At the hybrid DFT (HSE06) level, Ge5S2SnTe4 (Cm, No. 8) (+1% uniaxial strain parallel to [100]) shows a calculated band gap of 0.7 eV. At the hybrid DFT (HSE06) level, F8FeHg2Rb (P-1, No. 2) shows a calculated minimum direct band gap of 4.21 eV and a calculated band gap in the presence of spin-orbit coupling of 3.85 eV. At the r2SCAN+rVV10 level, a Cu (111) (Fm-3m)/CaNb2O4 (011) (Pbcm) junction shows a closest atomic contact across the interface of 2.00 Å and an interface dipole Δ of 1.61 eV. At the r2SCAN+U level, Fr3VOF5 (I4mm) shows a magnetic moment of 0.1 Bohr magnetons per atom. At the DFT (r2SCAN) level, BS3Tl3 (P21/m, No. 11) shows an rms atomic displacement of thallium per Cartesian direction at 298 K of 0.208 Å, an rms atomic displacement of boron per Cartesian direction at 298 K of 0.161 Å and an rms atomic displacement of sulfur per Cartesian direction at 298 K of 0.189 Å. At the DFT (PBEsol) level, Ga2STe2 (Imm2, No. 44) (under biaxial strain of +1.5% in the (100) plane) shows a conduction-band effective mass of 0.31 m₀. According to DFT (r2SCAN), Dy3O4F (R-3m) has an average volume per atom of 13 A^3/atom. According to r2SCAN, with independent particles, SbSc3Se2 (C2/c, No. 15) has a k (film, λ = 365 nm) of 1.62 and a 365 nm refractive index (RI) of the film of 2.51. According to DFT (LDA), a 2D sheet of Hf2Se6Zr has an electron affinity (EA) of 5.3 eV. According to DFT (r2SCAN), Hf3O8Zr (P-1, No. 2) has an average volume per atom of 12 A^3/atom. According to r2SCAN+U, Br6KMgPu (P-31c, No. 163) has a mean Bader basin volume V_Bader of K of 23.2 Å³, a mean Bader basin volume V_Bader of Mg of 6.0 Å³, a mean Bader basin volume V_Bader of Pu of 21.7 Å³ and a mean Bader basin volume V_Bader of Br of 43.1 Å³. According to HSE06, on the structure from r2SCAN+U, of the electrons alone, at long wavelengths, Gd7O26Ti8 (P1, No. 1) has a linear birefringence of 0.065 and an index of refraction of 2.138. According to PET-OMat-S (machine-learned potential), YAu2Al (Fm-3m) (on the lattice of YAu2In) has a lowest q = 0 optical phonon frequency ν_opt (minus sign if imaginary) of 48.48 cm⁻¹. According to DFT (r2SCAN), CaCeNb2O8 (I-4, No. 82) has an energy above the hull (EAH) of 23 meV atom⁻¹, a cohesive energy per atom of 6.72 eV atom⁻¹ and a ρ_calc of 5.41 g/cc. According to r2SCAN with spin–orbit coupling, F6PdSr2 (Cmce, No. 64) (remark: The holes are so heavy that they may hop rather than move in bands, which the calculation assumes) has an intrinsic electrical conductivity in the b direction divided by the relaxation time at 900 K of 1.4e-05 ×10¹⁸ per Ω m s and an intrinsic σ/τ along c at 900 K of 1.5e-05 ×10¹⁸ per Ω m s. According to hybrid DFT (HSE06), digallium pentatelluride (Ga2Te5) (I4/m, No. 87) (+1.5% uniaxial strain parallel to [100]) (remark: without LO-TO splitting) has a maximum zone-center phonon frequency (no LO-TO splitting) of 237 cm⁻¹.